Calculated properties

| compound | space group | theory | result |
|---|---|---|---|
| tetragonal Fr₂TeCl₄ | I4/mmm | r2SCAN+rVV10 | Te–Cl nearest-neighbor distance 2.62 Å; Fr–Cl nearest-neighbor distance 3.59 Å |
| KFeSeS | C2 | r2SCAN+rVV10 | Fe–S nearest-neighbor distance 2.22 Å; Fe–Se nearest-neighbor distance 2.35 Å; K–Se nearest-neighbor distance 3.31 Å; K–S nearest-neighbor distance 3.36 Å |
| tetragonal MnPt₁₂Al₃ | P4/mmm | DFT (r2SCAN) | Pt–Al nearest-neighbor distance 2.74 Å; NN Pt–Pt separation 2.74 Å; Mn–Pt nearest-neighbor distance 2.76 Å |
| tetragonal SmIr₂Si₂ | P4/nmm | DFT (r2SCAN) | Ir–Si nearest-neighbor distance 2.39 Å; Sm–Ir nearest-neighbor distance 3.15 Å |
| monoclinic Cs₂Cu₂MgBr₆ | C2/m | r2SCAN+rVV10 | Cu–Br nearest-neighbor distance 2.35 Å; Mg–Br nearest-neighbor distance 2.67 Å; Cs–Cu nearest-neighbor distance 3.60 Å |
| TaNi5Pt6 | Cmmm | DFT (r2SCAN) | Ni–Pt nearest-neighbor distance 2.61 Å; Ta–Pt nearest-neighbor distance 2.66 Å |
| monoclinic Y₃Pd₇Ga₄ | C2/m | DFT (r2SCAN) | Pd–Ga nearest-neighbor distance 2.51 Å; Y–Ga nearest-neighbor distance 2.96 Å; Y–Pd nearest-neighbor distance 3.00 Å |
| orthorhombic LuPdGa₂ | Cmcm | DFT (r2SCAN) | NN Ga–Ga separation 2.57 Å; Pd–Ga nearest-neighbor distance 2.61 Å; Lu–Pd nearest-neighbor distance 2.87 Å |
| tetragonal Cu₈Al | I4/mmm | DFT (r2SCAN) | NN Cu–Cu separation 2.53 Å; Cu–Al nearest-neighbor distance 2.56 Å |
| orthorhombic Sc₂Hf₂Al | Cmcm | DFT (r2SCAN) | NN Hf–Hf separation 3.06 Å; Hf–Al nearest-neighbor distance 3.07 Å; NN Sc–Sc separation 3.07 Å |
| Y2PdIn | P4/mmm | DFT (r2SCAN) | Y–In nearest-neighbor distance 3.15 Å; Y–Pd nearest-neighbor distance 3.15 Å |
| rhombohedral Bi₂ZnMnO₆ | R3 | r2SCAN+U | Mn–O nearest-neighbor distance 1.90 Å; Zn–O nearest-neighbor distance 2.00 Å; Bi–O nearest-neighbor distance 2.30 Å |
| YRuRh | Imma | DFT (r2SCAN) | NN Ru–Ru separation 2.49 Å; Ru–Rh nearest-neighbor distance 2.69 Å; Y–Rh nearest-neighbor distance 2.99 Å |
| monoclinic Ca₈Ag₂Al | C2/m | DFT (r2SCAN) | Ca–Ag nearest-neighbor distance 3.10 Å; Ca–Al nearest-neighbor distance 3.28 Å |
| hexagonal Pt₂Sn₃ | P6₃/mmc | DFT (r2SCAN) | Pt–Sn nearest-neighbor distance 2.69 Å |
| tetragonal VPd₆Zn | P4/mmm | DFT (r2SCAN) | NN Pd–Pd separation 2.71 Å; V–Pd nearest-neighbor distance 2.71 Å; Pd–Zn nearest-neighbor distance 2.74 Å |
| hexagonal Sc₄GaN₂S | P6̄m2 | DFT (r2SCAN) | Sc–N nearest-neighbor distance 2.24 Å; Sc–S nearest-neighbor distance 2.60 Å; Sc–Ga nearest-neighbor distance 2.92 Å |
| GeP4 | P21/c | DFT (r2SCAN) | NN P–P separation 2.19 Å; Ge–P nearest-neighbor distance 2.66 Å |
| orthorhombic TiTa₂Rh₅ | Pbam | DFT (r2SCAN) | Ti–Rh nearest-neighbor distance 2.55 Å; Ta–Rh nearest-neighbor distance 2.65 Å |
| tetragonal Zr₅SbP₂ | I4/mcm | DFT (r2SCAN) | Zr–P nearest-neighbor distance 2.65 Å; Zr–Sb nearest-neighbor distance 3.00 Å |
| tetragonal Y₂CoRuSi₂ | P4̄m2 | DFT (r2SCAN) | Co–Si nearest-neighbor distance 2.38 Å; Ru–Si nearest-neighbor distance 2.38 Å; Y–Co nearest-neighbor distance 2.95 Å |
| TbAl2 | Fd-3m | DFT (r2SCAN) | NN Al–Al separation 2.78 Å; Tb–Al nearest-neighbor distance 3.26 Å |
| orthorhombic TlYbI₃ | Cmcm | r2SCAN+rVV10 | Yb–I nearest-neighbor distance 3.07 Å; Tl–I nearest-neighbor distance 3.44 Å |
| MnFeAl12 | Amm2 | DFT (r2SCAN) | Fe–Al nearest-neighbor distance 2.40 Å; Mn–Al nearest-neighbor distance 2.42 Å |